DFT results

MS0 gives Zr$_{2}$Ta$_{2}$FeCo (P42$_{1}$2, no. 90) (1/1 superlattice) a D(E) averaged from about 0.4 eV below to about 0.4 eV above E$_{F}$ of 1.070 states/eV per atom.
WC gives LiTaSe$_{2}$ (P$\bar{6}$m2, no. 187) a formation enthalpy of -0.98 eV/atom.
r2SCAN+rVV10 gives HfRuI$_{6}$ (P$\bar{3}$1m, no. 162) an electron effective mass in the ab plane of 2.0 m_0 and an electron effective mass along the c axis of 0.83 m_0.
DFT-r2SCAN gives a dilute Al solute in orthorhombic Mo$_{2}$C (remark: it replaces Mo) a heat of solution ΔH$_{sol}$ at the solubility limit of 1.06 eV and a volume difference relative to the pure host of -1.3 Å³ per solute atom.
DFT-HSE06 gives ferroelectric (NH$_{4}$)$_{2}$SO$_{4}$ a computed direct gap E$_{g}$^dir of 7.26 eV and a computed band gap in the presence of spin-orbit coupling of 7.26 eV.
DFT-r2SCAN predicts that Pt$_{3}$Sn$_{2}$Bi (Cmcm, no. 63) has a mean atoms-in-molecules (AIM) charge on Pt of -0.84 e, a mean atoms-in-molecules (AIM) charge on Sn of 0.92 e and a mean atoms-in-molecules (AIM) charge on Bi of 0.68 e.
DFT-PBEsol gives ordered In$_{0.75}$Ga$_{0.25}$P$_{0.5}$As$_{0.5}$ (P3m1, no. 156) a lowest Γ-point phonon frequency excluding acoustic modes (imaginary reported as negative) of 39.38 cm⁻¹, an orientation-averaged phonon thermal conductivity at 300 K of 21.50 W m-1 K-1, a lattice thermal conductivity perpendicular to the c axis at 300 K of 22.58 W m-1 K-1, a c-axis κ$_{lat}$ at 300 K of 19.34 W m-1 K-1 and an average κ$_{L}$ at 300 K (isotopically pure) of 21.61 W m-1 K-1.
DFT-r2SCAN predicts that TaNb$_{5}$ (Cmmm, no. 65) has a lowest Γ-point phonon frequency excluding acoustic modes (imaginary reported as negative) of 117.2 cm⁻¹.
DFT-r2SCAN predicts that K$_{2}$UO$_{3}$S (Immm, no. 71) has a cell volume per atom of 22.3 Å³ per atom.
DFT-r2SCAN predicts that MgRh$_{3}$Zn$_{4}$ (P4/mmm, no. 123) has a 4d-projected electron count per Rh site in the occupied bands of 8.8, a centre of gravity of the occupied Rh 4d states with respect to the Fermi energy of -2.31 eV, a 3d-projected electron count per Zn site in the occupied bands of 10 and a centre of gravity of the occupied Zn 3d states with respect to the Fermi energy of -7.28 eV.
r2SCAN+rVV10 predicts that amorphous Ge26Si7Te67 (remark: a learned potential made the glass; this method failed its lab check; its conductivities tend to be low) has a κ$_{AF}$ at 600 K of 0.130 W m-1 K-1.
HSE12s gives Hf$_{2}$ZrN (Cmmm, no. 65) a bulk modulus B$_{0}$ of 148 GPa.
DFT-r2SCAN predicts that Ca$_{2}$Fe$_{2}$C$_{3}$ (C2/m, no. 12) has a plasma energy of 3.54 eV, a Fermi-surface rms average of v$_{F}$ of 4.36 ×10⁵ m/s, a product of electrical resistivity ρ and carrier mean free path λ of 18.1 ×10⁻¹⁶ Ω m², a lowest free-carrier plasma energy of 1.98 eV, a ħω_p (max) of 4.73 eV and a best-axis ρλ of 11.4 ×10⁻¹⁶ Ω m².
DFT-r2SCAN predicts that La$_{2}$FePt$_{3}$Si$_{4}$ (P$\bar{4}$m2, no. 115) has a mean atoms-in-molecules (AIM) charge on La of 1.61 e, a mean atoms-in-molecules (AIM) charge on Fe of 0.18 e, a mean atoms-in-molecules (AIM) charge on Pt of -1.80 e and a mean atoms-in-molecules (AIM) charge on Si of 0.49 e.
DFT-r2SCAN predicts that Sr2Ni4GeP3 (P4mm) has an imaginary part of the dielectric constant due to interband transitions at 3 eV of 6.1 and an imaginary part of the dielectric constant due to interband transitions at 5 eV of 6.6.
rVV10 predicts that 2H-VSe$_{2}$ has a lowest Γ-point phonon frequency excluding acoustic modes (imaginary reported as negative) of 21.76 cm⁻¹.
rev-vdW-DF2 gives AlSnTe3 (P-31m) a reciprocal of the direction-averaged inverse hole effective mass of 0.475 m_0.
r2SCAN+U predicts that CaCu$_{2}$Sc$_{2}$O$_{6}$ (I4/mmm, no. 139) has a cell volume per atom of 11.2 Å³ per atom.
r2SCAN + spin-orbit coupling gives zinc-blende BP an intrinsic S at 900 K of -38 μV/K.
DFT-r2SCAN gives ScCoPt$_{2}$ (P4/mmm, no. 123) a 400–700 nm absorption cross section per volume of a sphere in water in the small-particle limit of 8.9 μm²/μm³ and a 700–1350 nm absorption cross section per volume of a sphere in water in the small-particle limit of 5.1 μm²/μm³.
DFT-r2SCAN predicts that La$_{3}$SnO$_{2}$ (I4/mmm, no. 139) (remark: elastically unstable) has a density of 6.61 g/cm³.
DFT-r2SCAN gives Hf$_{2}$In (P6$_{3}$/mmc, no. 194) a Fermi-level density of states g(E$_{F}$) in the presence of SOC of 1.03 per eV per atom.
DFT-HSE06 gives aluminum-site antimony (Sb$_\text{Al}$) in amorphous Al–Mg–O (28.6 at.% Al, 14.3 at.% Mg and 57.1 at.% O) (arithmetic mean over sites) (remark: this method failed its lab check; a learned potential made the glass; often metastable) a (0/−) thermodynamic transition level above the valence band edge of 4.89 eV and a (0/−) thermodynamic transition level below the conduction band edge of 0.29 eV.
HSEsol gives Sc$_{7}$TaW$_{12}$O$_{48}$ (P1, no. 1) (remark: the magnetic order is undecided) a largest atomic magnetic moment of 0.48 μ_B and a magnetic polarization J of 0.02 T.